DFT results

Zn6SeTe5 [#156] | DFT-PBEsol | ΘD (elastic): 228.0 K